First-principles data

crystal; symmetry; system; functional; remark; result
C₁₀H₆Br₆HgN₂; C2/m, monoclinic; -; r2SCAN+rVV10; -; "shear modulus 5.5 GPa; Young's modulus 14.5 GPa; Poisson ratio 0.33; density 3.47 g/cm³; hydrostatic bulk modulus 14.0 GPa; universal anisotropy index 2.6"
BaPdSeO₆; P312, trigonal; -; r2SCAN meta-GGA; -; calculated band gap 1.94 eV
Ag₂TeSe₂; C2/m, monoclinic; -; r2SCAN+rVV10; -; "shear modulus 10 GPa; Young's modulus 29 GPa"
BaRhSn₂; Cmcm, orthorhombic; -; r2SCAN meta-GGA; -; resistivity times mean free path along worst axis 31.7 ×10⁻¹⁶ Ω m²
NaInCl₂F₂; P2/c, monoclinic; -; r2SCAN meta-GGA; -; "quadrupole coupling size (In) 66.8 MHz; highest NQR line (In) 10.3 MHz; field gradient Vzz (Cl) -11.7 ×10²¹ V/m²; field gradient's asymmetry (Cl) 0.54; quadrupole coupling size (Cl) 23.1 MHz; highest NQR line (Cl) 12.1 MHz"
Ti₂MoMn₃; P4/mmm, tetragonal; -; r2SCAN meta-GGA; -; "log moment slope with log volume 6.73; hydrostatic bulk modulus 192 GPa"
beta-Li₃BN₂; -; Ce_{Li}, Wyckoff site 4e at 0.25, 0.52, 0.5, growth conditions giving the lowest defect formation energy; r2SCAN with HSE06 band edges; further charges may be stable; "formation energy with Fermi level at valence band top (charge +3) -3.12 eV; formation energy with Fermi level at valence band top (charge +2) -2.49 eV; formation energy with Fermi level at valence band top (charge +1) 0.68 eV; formation energy with Fermi level at valence band top (charge 0) 4.15 eV; formation energy with Fermi level at valence band top (charge -1) 8.27 eV; formation energy with Fermi level at valence band top (charge -2) 12.31 eV"
Pt₅Ge₂ (100) surface; C2/c, monoclinic; thickness t = 10.7 Å; HISS; -; calculated band gap 0.00 eV
CaNbO₄; P-1, triclinic; -; r2SCAN meta-GGA; -; "energy above hull 67 meV/atom; cohesive energy 6.18 eV/atom; density 3.86 g/cm³"
GaVO₃; Pnma, orthorhombic; -; r2SCAN+U; -; "bulk over shear modulus 2.16; longitudinal sound speed 7.59 km/s; transverse sound speed 4.06 km/s; mean sound speed 4.54 km/s; Debye temperature 628 K; minimum lattice thermal conductivity 1.9 W/(m K)"
MgMo2O5; Cmcm; -; r2SCAN+U; -; "gap slope with pressure -14.1 meV/GPa; calculated gap slope with log volume 2.31 eV; calculated least direct gap slope with log volume 2.42 eV; log moment slope with log volume 0.24; hydrostatic bulk modulus 164 GPa"
CaTiN₂; R-3m, rhombohedral; -; HSE06 hybrid DFT; -; calculated band gap 0.85 eV
SrNbIr₂Al; I-4m2, tetragonal; -; PET-MAD-S 1.6 (machine-learned potential); -; bulk modulus 124 GPa
Zn2Te3O8; C2/c; -; r2SCAN meta-GGA; -; "electronic permittivity 4.06; ionic permittivity 12.9; refractive index 2.02; birefringence 0.251; reflectance below the gap 0.113; electronic polarisability 23.2 Å³ per formula unit"
Sr₂Au₄ZnIn₃; P-4m2, tetragonal; -; r2SCAN meta-GGA; -; "electrons per atom (filled shells, Au 5d) 9.7; band centre from the Fermi level (filled shells, Au 5d) -4.81 eV; electrons per atom (filled shells, Zn 3d) 10; band centre from the Fermi level (filled shells, Zn 3d) -7.42 eV; electrons per atom (filled shells, In 5s) 1.5; band centre from the Fermi level (filled shells, In 5s) -5.64 eV"
Sn₃SeS₂; C2/c, monoclinic; -; r2SCAN+rVV10; -; calculated band gap 0.00 eV